Computed values

Cu2Ga2STe3 (C2) was studied in GGA-PBEsol, where its volume of the unit cell equals 390.1 Å³ and its number of atoms in the cell equals 16.
Within PET-MAD-S 1.6 (machine-learned potential), PtGe3Se3Te (P4/mmm) is found to have a unit-cell volume (Z = 1) of 172.5 Å³.
Within r2SCAN+rVV10, TaC2O6 (P1) is found to have a unit cell volume of 1033 Å³ and a number of formula units Z of 8.
Within B3LYP, BeAlSiO4(OH) (P21/c) is found to have a unit cell volume of 317.9 Å³, a number of atoms in the cell of 36 and a volume per atom of 8.830 Å³.
Within r²SCAN, Zn8Pb (I4/mmm) is found to have a cell volume of 296.9 Å³ and a number of formula units Z of 2.
Within MACE-MPA-0 (machine-learned potential), InAlB2N4 (P3m1) is found to have a unit cell volume of 74.63 Å³, a number of formula units Z of 1 and a volume per atom of 9.329 Å³.
Within r²SCAN, MgZrNi4 (F-43m) is found to have a unit cell volume of 314.8 Å³ and a number of atoms in the cell of 24.
Within GGA-PBEsol, Al (R-3m) is found to have a unit-cell volume (hexagonal axes, 36 atoms) of 836.8 Å³ and a volume per atom of 23.24 Å³.
Cs2SnP2 (Ibam) was studied in r2SCAN+rVV10, where its cell volume V (Z = 4) equals 733.0 Å³ and its volume per atom equals 36.65 Å³.
Within HSE, SrCaSe3S (Aem2) is found to have a unit cell volume of 605.4 Å³ and a number of atoms in the cell of 24.
Within PET-OMat-S+D3(BJ) (machine-learned potential), In3Al2P4Sb (Cm) is found to have a cell volume V of 494.6 Å³ and a number of atoms in the cell of 20.
EuPtCd (Pnma) was studied in r²SCAN, where its unit cell volume (Z = 4) equals 276.6 Å³ and its volume per atom equals 23.05 Å³.
In2AlSb3 (I-4m2) was studied in SevenNet-0 (machine-learned potential), where its conventional cell volume equals 412.7 Å³ and its number of formula units Z equals 2.
ScU3Co6Ge2 (P3m1) was studied in SevenNet-0 (machine-learned potential), where its conventional cell volume (Z = 1) equals 176.4 Å³.
TaPt3 (Pmmn) was studied in r²SCAN, where its conventional cell volume (Z = 2) equals 124.7 Å³ and its volume per atom equals 15.59 Å³.
ordered In0.75Al0.25P (R-3m) was studied in r²SCAN, where its conventional cell volume (hexagonal axes, 24 atoms) equals 469.5 Å³.
Within r²SCAN, SrCeSc2O6 (Pmc21) is found to have a unit cell volume of 259.0 Å³ and a number of atoms in the cell of 20.
Within r2SCAN+D3(BJ), AlGaS3 (R3m) is found to have a conventional cell volume (hexagonal axes, Z = 3) of 276.5 Å³.
MnFeNi (P3m1) was studied in GGA-PBE, where its unit-cell volume equals 31.80 Å³ and its number of atoms in the cell equals 3.
Fe10Al6B (P-31m) was studied in r²SCAN, where its unit-cell volume (Z = 1) equals 207.4 Å³.
Within DFT-LDA, SrMg3S4 (P4/mmm) is found to have a unit cell volume (8 atoms) of 156.5 Å³.
YTiO3 (Cc) was studied in r2SCAN+U, where its cell volume equals 765.0 Å³ and its number of atoms in the cell equals 60.
WInCl6 (F-43m) was studied in DFT-LDA, where its unit cell volume (32 atoms) equals 804.3 Å³.
W2Ag (Fmmm) was studied in r²SCAN, where its unit-cell volume (Z = 4) equals 196.1 Å³.
ordered Ge0.5Si0.5O2 (P21) was studied in GGA-PBE, where its unit cell volume equals 185.6 Å³ and its number of atoms in the cell equals 12.
FrCdP (P4/nmm) was studied in r²SCAN, where its unit cell volume (6 atoms) equals 190.0 Å³.
Within r2SCAN+rVV10, Cs3UNp2Se6 (C2/m) is found to have a unit cell volume (Z = 2) of 817.7 Å³ and a volume per atom of 34.07 Å³.
BiSiTe3 (R-3) was studied in r2SCAN+rVV10, where its conventional cell volume (hexagonal axes, 30 atoms) equals 1009 Å³ and its volume per atom equals 33.62 Å³.
Within r2SCAN+D3(BJ), InVO4 (I41/a) is found to have a cell volume of 260.2 Å³ and a number of formula units Z of 4.
zinc-blende CoN was studied in HSE, where its unit-cell volume (8 atoms) equals 73.96 Å³.
Within rev-vdW-DF2, ordered W0.5Mo0.5Rh (Pmmm) is found to have a unit-cell volume of 58.26 Å³ and a number of atoms in the cell of 4.
Within r²SCAN, MgSO4 (Cmcm) is found to have a unit-cell volume (Z = 4) of 274.0 Å³.